[r2SCAN meta-GGA] B33 HfNi: bulk modulus B_0 = 162 GPa
[PET-OMAD-S (machine-learned potential)] PdSn2 (Fm-3m): bulk modulus B_0 = 87 GPa
[PET-OMat-S (machine-learned potential)] SnSi5 (P2/c): bulk modulus B_0 = 75 GPa
[r2SCAN meta-GGA] FeZn5 (Cmmm): bulk modulus B_0 = 109 GPa
[r2SCAN+U] Mn2FeSbO6 (R3): bulk modulus B_0 = 163 GPa
[MACE-MPA-0 (machine-learned potential)] V3CoIr2 (C2/m): bulk modulus B_0 = 243 GPa
[r2SCAN meta-GGA] Na3Ca2BiO6 (Fddd): bulk modulus B_0 = 82 GPa
[r2SCAN meta-GGA] Sr2Ta2O5N (P4/mmm): bulk modulus B_0 = 206 GPa
[r2SCAN meta-GGA] Ca2Cu4Ga3Si (P-4m2): bulk modulus B_0 = 83 GPa
[PET-OMAD-S (machine-learned potential)] Au3TaTe4 (P-43m): bulk modulus B_0 = 25 GPa
[DFT (PBEsol)] CdScPdNi (F-43m): bulk modulus B_0 = 130 GPa
[r2SCAN meta-GGA] CaTa4Se8 (R-3m): bulk modulus B_0 = 44 GPa
[r2SCAN meta-GGA] ScZrNi2Sn2 (R3m): bulk modulus B_0 = 116 GPa
[r2SCAN meta-GGA] Mn3PdPt12 (P4/mmm): bulk modulus B_0 = 232 GPa
[r2SCAN meta-GGA] rocksalt tin(II) sulfide (Fm-3m): bulk modulus B_0 = 58 GPa; vs lab value: SnS (alpha): bulk modulus = 36.6 GPa
[r2SCAN meta-GGA] La3Mg2Ga (Cmmm): bulk modulus B_0 = 39 GPa